DFT results

Task: estimate the hybrid DFT (HSE06) result for Heusler GaMnRu2 [Fm-3m, no. 225].
Answer: spin moment at the Mn site 3.62 μ_B

Task: estimate the optB88-vdW result for tetragonal Mn2B.
Answer: spin moment at the Mn site 1.13 μ_B and spin moment at the B site 0.00 μ_B